Computed values

YSc5In4 in P4/mmm was studied in r²SCAN (remark: With all its spins parallel, the crystal lies 10 meV per spin above this order in r2SCAN, which is far less than in the model. So its spins don't follow the model, and none of these values can be relied on), where its T_CW equals 14 K.
RuO₂ in Pa3̄ was studied in r²SCAN (remark: The state that began with all its spins parallel has lost its moments, and lies 5.9 meV per spin above this order in r2SCAN, which is far less than parallel spins do in the model. So its spins don't follow the model, and none of these values can be relied on), where its T_CW equals -679 K, its width of the magnon spectrum equals 367 meV and its fastest spin-wave speed equals 140 km s⁻¹.
IrRb₂Cl₄F₂ in C2/m was studied in r²SCAN+rVV10, where its T_CW equals 2.5 K.
SnMn₃Li₂O₈ in Cmc2₁ was studied in r²SCAN+U, where its T_CW equals -24 K.
Within r²SCAN, CoCa₃N₃ in Cmcm (remark: Some of its fitted couplings may be false, so none of these values can be relied on) is found to have a T_CW of -28 K.
Within r²SCAN+U, leningradite (V₂Cu₃PbO₈Cl₂) is found to have a T_CW of -23 K.
RuPb₂F₈ in C2/m was studied in r²SCAN, where its T_CW equals -3.1 K.
Within r²SCAN+U, Ni₅Ba₆O₁₅ in R32 is found to have a T_CW of -1.1 K.
Co₆OF₁₁ in C2 was studied in r²SCAN+U, where its T_CW equals -179 K and its width of the magnon spectrum equals 39 meV.
Within r²SCAN+U, Co2CrO5 in C2/c (remark: Some of its fitted couplings may be false, so none of these values can be relied on) is found to have a T_CW of 28 K.
Sr2FeAlO6 in Fm-3m was studied in r²SCAN, where its T_CW equals -194 K.
Within r²SCAN+U, K₂Mn(SO₄)₂·2H₂O in P1̄ is found to have a T_CW of -8.6 K.